We ran r2SCAN meta-GGA on In5IrY in P4/mmm and found that its energy above hull is 0.0 meV/atom, its cohesive energy is 3.80 eV/atom, its states at Fermi level is 0.31 per eV per atom, its unenhanced Sommerfeld coefficient is 5.04 mJ/(mol K²), its density is 8.85 g/cm³ and its formation energy with spin-orbit coupling is -0.482 eV/atom. When CeRh2Sn in Amm2 is calculated with r2SCAN meta-GGA, the energy above hull is 0.0 meV/atom, the cohesive energy is 5.37 eV/atom, the states at Fermi level is 0.36 per eV per atom, the unenhanced Sommerfeld coefficient is 3.40 mJ/(mol K²), the density is 9.99 g/cm³ and the formation energy with spin-orbit coupling is -0.839 eV/atom. When Au2MgZn in P4/mmm is calculated with r2SCAN meta-GGA, the energy above hull is 17 meV/atom, the cohesive energy is 2.92 eV/atom, the states at Fermi level is 0.25 per eV per atom, the unenhanced Sommerfeld coefficient is 2.32 mJ/(mol K²), the density is 12.2 g/cm³ and the formation energy with spin-orbit coupling is -0.421 eV/atom. When CGe2Mn2ScY in Cm is calculated with r2SCAN meta-GGA, the energy above hull is 31 meV/atom, the cohesive energy is 4.89 eV/atom, the states at Fermi level is 0.40 per eV per atom, the unenhanced Sommerfeld coefficient is 6.65 mJ/(mol K²) and the density is 5.83 g/cm³. We ran r2SCAN meta-GGA on Er5Ni2Te2 in Cmcm (remark: 4f levels left out) and found that its energy above hull is 7 meV/atom, its states at Fermi level is 0.78 per eV per atom, its unenhanced Sommerfeld coefficient is 16.56 mJ/(mol K²), its density is 9.27 g/cm³ and its formation energy with spin-orbit coupling is -0.903 eV/atom. When Au2LaSiZn in I-4m2 is calculated with r2SCAN meta-GGA, the energy above hull is 52 meV/atom, the cohesive energy is 4.02 eV/atom, the states at Fermi level is 0.39 per eV per atom, the unenhanced Sommerfeld coefficient is 4.55 mJ/(mol K²), the density is 10.22 g/cm³ and the formation energy with spin-orbit coupling is -0.667 eV/atom. When AuGeLa in P6_3/mmc is calculated with r2SCAN meta-GGA, the energy above hull is 0.0 meV/atom, the cohesive energy is 4.72 eV/atom, the states at Fermi level is 0.26 per eV per atom, the unenhanced Sommerfeld coefficient is 1.86 mJ/(mol K²), the density is 9.41 g/cm³ and the formation energy with spin-orbit coupling is -0.995 eV/atom. As measured, Po (R-3m) has a density of 9.398 g/cm³ (beta). As measured, Po (Pm-3m) has a cohesive energy of 146 kJ/mol (atomization enthalpy at 298 K). We ran r2SCAN+rVV10 on Po (polonium) in R-3m and found that its energy above hull is 24 meV/atom, its cohesive energy is 2.44 eV/atom, its states at Fermi level is 0.56 per eV per atom, its unenhanced Sommerfeld coefficient is 1.31 mJ/(mol K²), its density is 9.52 g/cm³ and its formation energy with spin-orbit coupling is 0.001 eV/atom. When Al4Ca2Ge2Pt in I4/mmm is calculated with r2SCAN meta-GGA, the energy above hull is 0.0 meV/atom, the cohesive energy is 4.31 eV/atom, the states at Fermi level is 0.19 per eV per atom, the unenhanced Sommerfeld coefficient is 4.05 mJ/(mol K²), the density is 4.89 g/cm³ and the formation energy with spin-orbit coupling is -0.761 eV/atom. When Al2NNiZr3 in Fd-3m is calculated with r2SCAN meta-GGA, the energy above hull is 0.0 meV/atom, the cohesive energy is 5.87 eV/atom, the states at Fermi level is 0.27 per eV per atom, the unenhanced Sommerfeld coefficient is 4.55 mJ/(mol K²) and the density is 6.12 g/cm³. When Ca2Au3ZnGe4 in P-4m2 is calculated with r2SCAN meta-GGA, the energy above hull is 63 meV/atom, the cohesive energy is 3.60 eV/atom, the states at Fermi level is 0.31 per eV per atom, the unenhanced Sommerfeld coefficient is 7.3 mJ/(mol K²), the density is 8.51 g/cm³ and the formation energy with spin-orbit coupling is -0.474 eV/atom. We ran r2SCAN meta-GGA on Mn3Si4Ti2 in Cmce and found that its energy above hull is 131 meV/atom, its cohesive energy is 4.62 eV/atom, its states at Fermi level is 0.51 per eV per atom, its unenhanced Sommerfeld coefficient is 10.71 mJ/(mol K²) and its density is 5.19 g/cm³. We ran r2SCAN meta-GGA on CuNiCoS4 in Imma and found that its energy above hull is 0.0 meV/atom, its cohesive energy is 4.07 eV/atom, its states at Fermi level is 0.31 per eV per atom, its unenhanced Sommerfeld coefficient is 5.11 mJ/(mol K²) and its density is 4.83 g/cm³. We ran r2SCAN meta-GGA on Co3Er4Ga16 in P4/mmm and found that its energy above hull is 0.0 meV/atom, its states at Fermi level is 0.16 per eV per atom, its unenhanced Sommerfeld coefficient is 9.0 mJ/(mol K²) and its density is 8.44 g/cm³. We ran r2SCAN meta-GGA on LaNiP2Sc in P6_3mc and found that its energy above hull is 7 meV/atom, its cohesive energy is 5.37 eV/atom, its states at Fermi level is 0.03 per eV per atom, its unenhanced Sommerfeld coefficient is 0.35 mJ/(mol K²) and its density is 5.31 g/cm³. When SrAu6Ga in R-3m is calculated with r2SCAN meta-GGA, the energy above hull is 60 meV/atom, the cohesive energy is 3.50 eV/atom, the states at Fermi level is 0.21 per eV per atom, the unenhanced Sommerfeld coefficient is 3.92 mJ/(mol K²), the density is 12.67 g/cm³ and the formation energy with spin-orbit coupling is -0.355 eV/atom.